Simulation summary

Formula & Space group & System & observed & Theory & Remark & Result \\
\hline
Sc$_2$Co$_2$MnFeGe$_4$ & C222 & - & - & rMS-RPBEl & not the ground state & N(E) within ~0.2 eV of E$_F$ 0.569 states/eV per atom; spin polarization ratio near the Fermi energy 9.01 %; maximum atom-resolved spin moment 3.039 μ_B \\
($\bar{1}$11)-oriented C$_{26}$H$_{28}$CdN$_4$O$_8$ surface & P$\bar{1}$ & top layer H, then H (out of C$_3$H), C, HO (out of H$_2$O$_2$N), H (out of CH$_3$), CH$_2$ (out of CH$_3$), H, HO, HON (out of H$_2$O$_2$N), CH, H, CH$_2$, 3 C (out of C$_3$H), N, C$_3$H and 3 C, from the bulk band edges & - & r2SCAN+rVV10 & - & surface EA 2.42 eV \\
Ba$_3$SrS$_4$ & Cmmm & - & - & r2SCAN and r2SCAN+rVV10 & - & ε$_∞$ 4.40; ionic contribution to the dielectric constant 7.93; index of refraction (n) 2.10; n$_{max}$ − n$_{min}$ 0.001; below-bandgap Fresnel reflectance 0.126; α$_{el}$ 31.7 Å³ per formula unit \\
NiAlP & F$\bar{4}$3m & - & - & AM05 & - & lowest zone-center optical phonon frequency (negative if imaginary) 264.7 cm-1 \\
Ca$_4$BiO$_6$ & R3 & - & - & DFT (r2SCAN) & - & ε$_∞$ (r2SCAN) 4.10 \\
CaCrO$_4$(100) (I4$_1$/amd)/GdVO$_4$(100) (I4$_1$/amd) & - & - & - & r2SCAN+rVV10 & - & work per unit area to separate the interface into two free surfaces 1.26 J/m²; closest atomic contact across the interface 2.30 Å; dipole potential step across the interface -0.175 eV \\
stannite-type copper zinc germanium selenide & - & - & density = 5.5 g/cm³ (tetragonal stannite, observed) & DFT (r2SCAN) & - & shear modulus G 30.1 GPa; Young's modulus (Y) 78.8 GPa; transverse contraction ratio 0.31; D$_{calc}$ 5.54 g/cm^3; incompressibility K 68.1 GPa; universal anisotropic index 0.82 \\
C$_8$H$_8$Cl$_2$N$_4$Zn & Ccce & - & - & r2SCAN+rVV10 & - & square root of the per-axis mean-square displacement (MSD) of Zn at 298 K 0.125 Å; square root of the per-axis mean-square displacement (MSD) of C at 298 K 0.149 Å; square root of the per-axis mean-square displacement (MSD) of N at 298 K 0.141 Å; square root of the per-axis mean-square displacement (MSD) of H at 298 K 0.215 Å; square root of the per-axis mean-square displacement (MSD) of Cl at 298 K 0.156 Å \\
Mg$_2$Au$_3$Bi & P4/mmm & Ge incorporated on the Bi sublattice, 1 of 4 replaced & - & MS1 & - & N(E) within ~0.4 eV of E$_F$ 0.355 states/eV per atom \\
Mg3In4Sn4 & C2/m & - & - & DFT (r2SCAN) & - & elastic tensor component C$_{46}$ 1.0 GPa \\
ZnGaMoO$_4$ & R3m & start: HSE06 & - & DFT (HSE06) & - & energy gap E$_g$ of the HSE06 starting point for one-shot GW 1.77 eV \\
Mg$_2$PdH$_4$ & I4/mmm & - & - & DFT-LDA & - & N(E) within ~0.2 eV of E$_F$ 0.121 states/eV per atom \\